{"compound": "Sc-Pt-Ga compound Sc₂Pt₉Ga", "space_group": "P4/mmm", "method": "r2SCAN meta-GGA", "Sc 3d PDOS at EF (states/eV/Sc atom)": 0.15, "Pt 5d PDOS at EF (states/eV/Pt atom)": 0.78, "Ga 4s PDOS at EF (states/eV/Ga atom)": 0.037, "Ga 4p PDOS at EF (states/eV/Ga atom)": 0.064}
{"compound": "Ag₂CdSiSe₃S", "space_group": "Cm", "system": "V_Ag defect", "method": "HSE06 hybrid DFT", "charge-state transition level (0/−1) referenced to the VBM [eV]": 0.11, "charge-state transition level (0/−1) under the CBM [eV]": 1.41}
{"compound": "2H-tungsten(IV) sulfide", "space_group": "P6₃/mmc", "system": "Asᵢ defect", "method": "r2SCAN+rVV10 with HSE06 band edges", "charge-state transition level (+2/+1) under the CBM [eV]": 1.25, "charge-state transition level (+1/−1) under the CBM [eV]": 0.99}
{"compound": "Zr3Ni4Bi2Sb2", "space_group": "I-42m", "method": "r2SCAN+SOC", "remark": "The undoped crystal's own electrons and holes change the coefficient by 10 μV/K or more up to 10¹⁸ per cm³ at 600 K and up to 10¹⁹ at 900 K, and the second set's often at heavier doping and lower temperature too. Those values, of which some even have their sign reversed, hang on the gap, and on giving electrons and holes the same relaxation time. HSE06 gives these bands a gap of 0.59 eV", "intrinsic conductivity normalised by the relaxation time τ at 300 K [×10¹⁸ per Ω m s]": 5.1e-05, "intrinsic conductivity normalised by the relaxation time τ at 600 K [×10¹⁸ per Ω m s]": 0.035, "intrinsic conductivity normalised by the relaxation time τ at 900 K [×10¹⁸ per Ω m s]": 0.40}
{"compound": "bixbyite diindium trioxide", "space_group": "Ia3̄", "system": "(Hf_In + Mo_In) complex", "method": "HSE06 hybrid DFT", "charge-state transition level (+3/+2) referenced to the VBM [eV]": 1.98, "charge-state transition level (+3/+2) under the CBM [eV]": 0.62}
{"compound": "interface between Ag and Ga₂AsSb(110)", "method": "r2SCAN with HSE06 band edges", "remark": "this method failed a lab check: a barrier's change between two contacts on one III–V crystal; this method failed a lab check: a barrier's change between two nitrides or other such compounds on Si or Ge", "electron barrier height [eV]": 0.224, "hole barrier height [eV]": 0.187}
{"compound": "NbSeI", "space_group": "R3m", "method": "r2SCAN+rVV10", "average on-site IFC (Nb) [N/m]": 230, "average on-site IFC (Se) [N/m]": 164, "average on-site IFC (I) [N/m]": 83}
{"compound": "MgPdIn", "space_group": "I4mm", "method": "r2SCAN meta-GGA", "N(EF) [per eV per atom]": 0.27}
{"compound": "kyanite (Al2SiO5)", "space_group": "P-1", "method": "r2SCAN meta-GGA", "single-crystal elastic constant C24 [GPa]": -7.7, "single-crystal elastic constant C25 [GPa]": -1.2, "single-crystal elastic constant C26 [GPa]": -3.1, "single-crystal elastic constant C34 [GPa]": 0.0, "single-crystal elastic constant C35 [GPa]": -19.6, "single-crystal elastic constant C36 [GPa]": 0.3}
{"compound": "Cu2ZnSiSe4", "space_group": "Pmn21", "method": "HSE06 hybrid DFT", "computed bandgap [eV]": 1.71, "observed": "band gap 2.2 eV (orthorhombic, wurtzite-derived)"}
{"compound": "PbTb2Te4", "space_group": "P2/m", "method": "r2SCAN+rVV10", "heat of formation [eV atom⁻¹]": -1.31}
{"compound": "Sn₂Se₃ (tin sesquiselenide)", "space_group": "R3̄c", "method": "r2SCAN+rVV10", "spectral reflectance R(λ) at 450 nm [%]": 40, "spectral reflectance R(λ) at 550 nm [%]": 40, "spectral reflectance R(λ) at 633 nm [%]": 37, "spectral reflectance R(λ) at 650 nm [%]": 37}
{"compound": "half-Heusler TiNiGe", "space_group": "F-43m", "system": "+1.6% uniaxial strain along [111]", "method": "HSEsol", "average electron effective mass [m_0]": 0.63}
{"compound": "ordered In₁.₇₅Ga₀.₂₅O₃", "space_group": "C2/c", "method": "r2SCAN shifted to the HSE06 gap", "computed excess of the optical onset over the energy gap [eV]": 0.75, "direct absorption onset at α = 10 μm⁻¹ [eV]": 3.95, "direct-transition absorption coefficient α(589 nm) [per μm]": 0.00, "ideal solar cell efficiency η (thickness L = 0.5 μm, direct absorption) [%]": 2.1}
{"compound": "Ba₃SiBr₂", "space_group": "Immm", "method": "r2SCAN+rVV10", "net spin moment [μ_B/atom]": 0.00}
{"compound": "BiCuPtS3", "space_group": "P212121", "system": "Pt on Bi's site, in the growth that favours it most", "method": "r2SCAN with HSE06 band edges", "remark": "further charges may be stable", "formation energy ΔEf with the Fermi level at the center of the bandgap [eV]": 1.21}
{"compound": "InS", "space_group": "Pnnm", "system": "-0.5% biaxial strain in the (001) plane", "method": "DFT (PBEsol)", "lowest zone-center optical phonon frequency (negative if imaginary) [cm-1]": 39.82, "average ε∞": 10.64, "orientationally averaged refractive index in the long-wavelength limit": 3.262}
{"compound": "Sr-In-Sn compound SrIn₂Sn₂", "space_group": "I4/mmm", "method": "r2SCAN meta-GGA", "volume per atom [A^3/atom]": 30.6}
{"compound": "barium strontium gallium arsenide (Ba₂SrGa₂As₄)", "space_group": "C2/m", "method": "r2SCAN+rVV10", "electron density-of-states effective mass [m_0]": 0.72, "conduction band effective density of states Nc at 300 K [cm⁻³]": 1.5e+19, "energy separation between the two lowest conduction bands [eV]": 0.77, "hole effective mass mh* [m_0]": 0.57, "effective hole mass for density of states calculations [m_0]": 1.0, "effective density of states at the valence band edge at 300 K [cm⁻³]": 2.6e+19}
{"compound": "tantalum niobium boride (Ta₂Nb₃B₆)", "space_group": "Cmmm", "method": "r2SCAN meta-GGA", "shear elastic modulus [GPa]": 222, "E [GPa]": 531, "Poisson ratio": 0.20, "density ρ [g cm⁻³]": 9.92, "inverse volume compressibility [GPa]": 291, "Ranganathan–Ostoja-Starzewski anisotropy index": 0.10}
{"compound": "RhNb₃(PO₄)₆", "space_group": "R3", "method": "r2SCAN meta-GGA", "average Rh Bader charge [e]": 1.64, "average Nb Bader charge [e]": 3.03, "average P Bader charge [e]": 3.91, "average O Bader charge [e]": -1.42}
{"compound": "calcium iridium silicide (Ca₂Ir₂Si)", "space_group": "C2/c", "system": "(110)-oriented surface, Ca termination above Ir", "method": "r2SCAN meta-GGA", "perpendicular relaxation of the outermost calcium atoms away from the slab's central plane [Å]": -0.15}
{"compound": "manganese iron sulfide (MnFeS₂)", "space_group": "P4̄m2", "method": "DFT-LDA", "net spin moment [μ_B/atom]": 0.17}
{"compound": "SrTa2Pt2", "space_group": "I4/mmm", "method": "MS2", "remark": "doubtful: it includes the strain energy of another functional's geometry", "heat of formation [eV atom⁻¹]": -0.24}